{"formula": "Sc2S2Te", "sg": "Immm, #71", "xc": "DFT (PBEsol)", "cell volume (10 atoms) [Å³]": 241.4}
{"formula": "YEr8Eu7Te16", "sg": "R-3m, #166", "xc": "r2SCAN+rVV10", "unit-cell volume (hexagonal axes, Z = 3) [Å³]": 2898}
{"formula": "Mg4Y3Sr", "sg": "P4/mmm, #123", "xc": "r2SCAN meta-GGA", "cell volume (8 atoms) [Å³]": 237.4}
{"formula": "CsNi3HgS2", "sg": "R-3m", "xc": "r2SCAN meta-GGA", "volume of the unit cell (hexagonal axes, Z = 3) [Å³]": 501.5}
{"formula": "Ga3Al2Bi4Sb", "sg": "P1", "xc": "r2SCAN meta-GGA", "volume of the conventional unit cell (10 atoms) [Å³]": 315.0, "volume per atom [Å³]": 31.50}
{"formula": "NpTlNaBr6", "sg": "P-31c, #163", "xc": "r2SCAN+rVV10", "volume of the conventional unit cell (Z = 2) [Å³]": 640.6}
{"formula": "WFeLiO4Cl", "sg": "P21/m, #11", "xc": "r2SCAN+U", "cell volume (16 atoms) [Å³]": 248.8, "volume per atom [Å³]": 15.55}
{"formula": "HgMg2F6", "sg": "Pbcn, #60", "xc": "r2SCAN meta-GGA", "volume of the unit cell [Å³]": 438.1, "number of formula units Z": 4}